{"compound": "Ni2SbTe", "space_group": "Pbcm", "method": "r²SCAN", "cell volume per atom [Å³ per atom]": 17.7}